Simulation summary

Formula	Symmetry	Functional	Result	measured
VAlMg30O32	P4/mmm, tetragonal	r2SCAN+U	shear modulus 127 GPa; Young's modulus 304 GPa; Poisson ratio 0.19; density 3.66 g/cm³; hydrostatic bulk modulus 165 GPa; universal anisotropy index 0.17	-
RuSi2O6	P42/mnm, tetragonal	DFT (r2SCAN)	shear modulus 180 GPa; Young's modulus 449 GPa	-
FeRb3O3	C2/m, monoclinic	r2SCAN+U	shear modulus 15 GPa; Young's modulus 41 GPa	-
Bi2TiZr2Sc	I4mm, tetragonal	DFT (r2SCAN)	shear modulus 24.9 GPa; Young's modulus 67.0 GPa; Poisson ratio 0.35; density 8.07 g/cm³; hydrostatic bulk modulus 70.5 GPa; universal anisotropy index 1.7	-
ScC	Pnma	DFT (r2SCAN)	shear modulus 103 GPa; Young's modulus 254 GPa	-
alpha-La2S3	-	r2SCAN+rVV10	shear modulus 37.6 GPa; Young's modulus 96.6 GPa; Poisson ratio 0.29; density 4.96 g/cm³; hydrostatic bulk modulus 74.4 GPa; universal anisotropy index 0.25	density = 4.93 g/cm³ (type A)
GaRh4Ni4	I4/mmm, tetragonal	DFT (r2SCAN)	shear modulus 94.1 GPa; Young's modulus 246 GPa; Poisson ratio 0.31; density 10.6 g/cm³; hydrostatic bulk modulus 212 GPa; universal anisotropy index 0.76	-
GaCr2V3	P4/mmm, tetragonal	DFT (r2SCAN)	shear modulus 73.3 GPa; Young's modulus 183 GPa; Poisson ratio 0.25; density 6.79 g/cm³; hydrostatic bulk modulus 122 GPa; universal anisotropy index 0.10	-